{"compound": "NaCa4(BO3)3", "space_group": "C2", "method": "r²SCAN", "density [g/cm³]": 3.02, "cohesive energy [eV/atom]": 6.14, "experiment": "NaCa4(BO3)3 (Ama2): density 3.056 g/cm³ (polycrystal, X-ray density, powder X-ray diffraction)"}
{"compound": "L12 LaSn3", "space_group": "Pm-3m", "method": "r²SCAN", "density [g/cm³]": 7.43, "energy above competing phases [meV/atom]": 3, "cohesive energy [eV/atom]": 3.99, "states at Fermi level [per eV per atom]": 0.71}
{"compound": "VMnCs₂O₄", "space_group": "I4̄, #82", "method": "r2SCAN+rVV10", "density [g/cm³]": 4.92, "energy above competing phases [meV/atom]": 77, "cohesive energy [eV/atom]": 4.89}
{"compound": "Nd3MgRu2", "space_group": "P4/mmm", "method": "GGA-PBE", "density [g/cm³]": 7.38, "energy above competing phases [meV/atom]": 71, "states at Fermi level [per eV per atom]": 0.76}
{"compound": "MoLa₂O₆", "space_group": "P2₁/c, #14", "method": "r²SCAN", "density [g/cm³]": 6.83, "energy above competing phases [meV/atom]": 102, "cohesive energy [eV/atom]": 6.47}
{"compound": "CsRuO3", "space_group": "P-6m2", "method": "r2SCAN+rVV10", "density [g/cm³]": 5.43, "cohesive energy [eV/atom]": 4.60}
{"compound": "Ba2CuWO6", "space_group": "I4/mmm", "method": "r²SCAN", "density [g/cm³]": 7.61, "energy above competing phases [meV/atom]": 9, "cohesive energy [eV/atom]": 5.80}
{"compound": "EuSe₂", "space_group": "Fddd, #70", "method": "r2SCAN+rVV10", "density [g/cm³]": 6.42, "cohesive energy [eV/atom]": 4.22, "states at Fermi level [per eV per atom]": 1.14}